Simulation summary

| Compound | Symmetry | Case | Functional | Remark | Result |
|---|---|---|---|---|---|
| clinoenstatite (magnesium metasilicate) | - | Mg vacancy defect (VMg), 4e (0.24, 0.01, 0.46) | DFT-HSE06 | - | zero-phonon line (ZPL) for electron capture at q = -1 4.89 eV; Franck-Condon shift d_FC for capture of an electron by a center of charge -1 1.45 eV; mean phonon energy E_ph for capture of an electron by the -1 charge state 86 meV; HR factor S, lower limit (e⁻ capture, charge state -1) 16.9; classical barrier height E_b for radiationless electron capture at defect charge -1 2.05 eV; E_em (radiative e⁻ capture, initial charge -1) 3.45 eV |
| InMgNa2F7 | Pnma | - | DFT-HSE06 | - | calculated direct gap E_g^dir 7.42 eV; bandgap calculated with spin–orbit coupling (SOC) 7.42 eV |
| La6Ge3S14 | P3 | - | HSE06+SOC | - | intrinsic thermopower at 900 K with a scattering rate proportional to the density of states -904 μV K⁻¹ |
| cesium tellurate | Pnma | - | DFT-r2SCAN | has imaginary modes | phonon cut-off frequency ν_max 826 cm^-1; zone-center wavenumber ν_LO of the highest longitudinal mode 826 cm^-1 |
| V6Cr2TlRbO16 | P1 | temperature: 300 | Boltzmann equation in r²SCAN+U | - | mean relative phonon linewidth at 300 K (r2SCAN+U) 3.6 %; wave-like tunneling fraction of the lattice thermal conductivity at 300 K from the Boltzmann transport equation with r2SCAN+U 26.70 % |
| AuV15 | Pmmm | - | DFT-r2SCAN | - | bulk resistivity times mean free path along the axis where the product is largest 21.3 ×10⁻¹⁶ Ω m²; degree of spin polarization of the current -3 % |
| ordered Cd0.5Zn0.5Te | P-4m2 | absolute temperature 300 K | r²SCAN+rVV10 | - | wavenumber below which vibrational modes carry 50% of the heat current 31 cm^-1; wavenumber below which vibrational modes carry 90% of the heat current 72 cm^-1 |
| Ga3IrSr3 | C2/m | - | DFT-r2SCAN | - | average Bader volume per Sr atom 21.8 Å^3; average Bader volume per Ir atom 31.1 Å^3; average Bader volume per Ga atom 31.1 Å^3 |
| AgCo2F6 | P-1 | - | r²SCAN+U | - | stiffness coefficient c45 -4.7 GPa; stiffness coefficient c46 2.5 GPa; stiffness coefficient c56 0.3 GPa |
| SbSeO3F | P2_1/m | Mössbauer hyperfine parameters of 121Sb | r²SCAN+rVV10 | - | Sb isomer shift relative to InSb -6.63 mm/s; quadrupolar coupling constant at the Sb nucleus 15.43 mm/s; V_zz(Sb) -35.2 ×10²¹ V/m²; η_Q(Sb) 0.18 |
| Pt2Rh9Co | P4/mmm | - | DFT-r2SCAN | - | bulk resistivity times mean free path along the axis where the product is largest 6.78 ×10⁻¹⁶ Ω m²; degree of spin polarization of the current -10 % |
| Ti2ZrMgN | P4/mmm | - | DFT-r2SCAN | - | σ_abs/V for a small spherical nanoparticle in water at λ = 400–700 nm 15 μm²/μm³; σ_abs/V for a small spherical nanoparticle in water at λ = 700–1350 nm 5.3 μm²/μm³ |